First-principles data

[DFT-PBE] zinc-blende SiGe in F-43m, -1.6% biaxial strain in the (001) plane: volume = 21.7 Å³ per atom
[DFT (r2SCAN)] Nb4RhSi in P4/mcc, tetragonal, no spin: formation energy = -0.41 eV per atom
[PBE+U] LiCoNiF6 in P42nm, tetragonal: formation energy = -2.49 eV per atom
[rigid-ion Morse (force field)] alpha-lithium metaaluminate in R-3m, rhombohedral, -1.5% uniaxial strain along [0001] (remark: without LO-TO splitting): highest zone-center phonon frequency = 859 cm⁻¹